Calculated properties

When CuIrPt2Ni4Al8 in C2/m is calculated with PET-OMat-S (machine-learned potential), the unit cell volume (32 atoms) is 421.1 Å³ and the volume per atom is 13.16 Å³.

We ran DFT-PBEsol on Au3TaSe4 in P-43m and found that its unit cell volume is 217.1 Å³ and its number of atoms in the cell is 8.

When Be3Hg5S6Se2 in P3m1 is calculated with HISS, the unit cell volume is 348.2 Å³ and the number of formula units Z is 1.

When BeHgSi2N4 in C222 is calculated with DFT-r2SCAN, the unit cell volume (16 atoms) is 244.7 Å³ and the volume per atom is 15.29 Å³.

We ran DFT-PBEsol on AuSn in I4/mmm and found that its unit cell volume is 90.06 Å³ and its number of atoms in the cell is 4.

We ran DFT-PBEsol on LaScTl9Y in P3m1 and found that its unit cell volume is 309.4 Å³, its number of formula units Z is 1 and its volume per atom is 25.78 Å³.

When CuPt4 in Fmmm is calculated with DFT-r2SCAN, the unit cell volume (20 atoms) is 291.1 Å³.

When CsN4Ni20 in P4/mmm is calculated with DFT-r2SCAN, the unit cell volume is 326.8 Å³ and the number of formula units Z is 1.

We ran PET-OMat-S (machine-learned potential) on SrPd2B2 in Fddd and found that its unit cell volume is 652.2 Å³ and its number of atoms in the cell is 40.

We ran DFT-r2SCAN on CaFNbO2 in Ama2 and found that its unit cell volume is 518.4 Å³ and its number of formula units Z is 8.

We ran SCAN+rVV10 on FeSi in R-3m and found that its unit cell volume (hexagonal axes, Z = 3) is 60.13 Å³.

We ran HISS on cubic perovskite FeO3Sr in Pm-3m and found that its unit cell volume is 55.85 Å³ and its number of formula units Z is 1.

When As3In4N in P-43m is calculated with GFN1-xTB (tight binding), the unit cell volume is 196.9 Å³ and the number of atoms in the cell is 8.

When C6H8ClN3O2 in P21/c is calculated with r2SCAN+rVV10, the unit cell volume (Z = 4) is 757.6 Å³ and the volume per atom is 9.470 Å³.

We ran DFT-r2SCAN on BeS in Imm2 and found that its unit cell volume (56 atoms) is 868.0 Å³.

When Al3GaPAs2Sb in Cm is calculated with PET-OMat-S (machine-learned potential), the unit cell volume is 390.8 Å³, the number of formula units Z is 2 and the volume per atom is 24.43 Å³.

When Ba2Cu2LaNbO8 in P4/mmm is calculated with DFT-r2SCAN, the unit cell volume (14 atoms) is 190.0 Å³ and the volume per atom is 13.57 Å³.

We ran DFT-r2SCAN on TaMoCo6 in P-6m2 and found that its unit cell volume (8 atoms) is 91.36 Å³.

When CdCu2GeSeTe3 in Cm is calculated with DFT-PBEsol, the unit cell volume is 424.1 Å³ and the number of atoms in the cell is 16.

When ordered LiBaSb0.5P0.5 in P-6m2 is calculated with r2SCAN+rVV10, the unit cell volume is 170.8 Å³ and the number of atoms in the cell is 6.

When CNb2Te in Imm2 is calculated with DFT-PBE, the unit cell volume is 132.2 Å³ and the number of atoms in the cell is 8.

When BiGaTe in R-3m is calculated with r2SCAN+D4, the unit cell volume (hexagonal axes) is 608.9 Å³, the number of atoms in the cell is 18 and the volume per atom is 33.83 Å³.

We ran DFT-PBEsol on Co5Ir3 in I-4m2 and found that its unit cell volume is 187.9 Å³ and its number of atoms in the cell is 16.

We ran MACE-MPA-0+D3(BJ) (machine-learned potential) on PbBi2ZrO6 in R3 and found that its unit cell volume (hexagonal axes) is 480.2 Å³, its number of atoms in the cell is 30 and its volume per atom is 16.01 Å³.